{"compound": "Na2CaSiO4", "space_group": "I-42m", "method": "r2SCAN", "volume of the conventional unit cell (Z = 2) [Å³]": 199.6, "volume per atom [Å³]": 12.48}
{"compound": "TlCsBr2", "space_group": "R-3m, no. 166", "method": "r2SCAN+rVV10", "unit cell volume (hexagonal axes) [Å³]": 493.6, "number of formula units Z": 3}
{"compound": "Al7N2P3As2", "space_group": "Imm2", "method": "PET-OMat-S (machine-learned potential)", "cell volume V [Å³]": 502.0, "number of atoms in the cell": 28}
{"compound": "RbSiH3", "space_group": "P2_1/m, no. 11", "method": "LDA", "volume of the conventional unit cell [Å³]": 158.4, "number of formula units Z": 2}
{"compound": "ordered K1.5Rb0.5CuSb", "space_group": "Pm, no. 6", "method": "MACE-MPA-0 (machine-learned potential)", "unit cell volume [Å³]": 271.3, "number of atoms in the cell": 8, "volume per atom [Å³]": 33.91}
{"compound": "Ag16Cu8IrO32P7", "space_group": "P1, no. 1", "method": "r2SCAN", "unit cell volume (Z = 1) [Å³]": 819.8}
{"compound": "Sn2TiAs4", "space_group": "P-3m1, no. 164", "method": "r2SCAN+rVV10", "unit cell volume [Å³]": 173.7, "number of atoms in the cell": 7, "volume per atom [Å³]": 24.81}
{"compound": "Zn3Cd3S2Te4", "space_group": "P3m1, no. 156", "method": "HSE06", "unit cell volume [Å³]": 346.0, "number of atoms in the cell": 12}
{"compound": "orthorhombic tridymite (SiO2)", "space_group": "C222_1, no. 20", "method": "LDA", "unit-cell volume [Å³]": 324.6, "number of atoms in the cell": 24, "volume per atom [Å³]": 13.53}
{"compound": "KGaTe2", "space_group": "Fdd2", "method": "r2SCAN", "unit cell volume [Å³]": 1173, "number of formula units Z": 8}
{"compound": "weberite-type TaLa3O7", "method": "PBEsol", "unit cell volume (44 atoms) [Å³]": 645.3, "volume per atom [Å³]": 14.67}
{"compound": "AlGa2In4AsSb6", "space_group": "Cm, no. 8", "method": "r2SCAN", "unit cell volume [Å³]": 879.2, "number of formula units Z": 2}
{"compound": "NbInBa2O6", "space_group": "P4mm, no. 99", "method": "r2SCAN+rVV10", "cell volume [Å³]": 143.1, "number of atoms in the cell": 10}
{"compound": "InAl2P3", "space_group": "P3m1", "method": "WC", "unit cell volume (Z = 1) [Å³]": 132.9}
{"compound": "Co12ZnAl3", "space_group": "P4/mmm", "method": "PET-OMat-S (machine-learned potential)", "volume of the unit cell [Å³]": 183.0, "number of formula units Z": 1}
{"compound": "RhCo", "space_group": "P-6m2, no. 187", "method": "MACE-MPA-0 (machine-learned potential)", "cell volume V [Å³]": 25.78, "number of formula units Z": 1}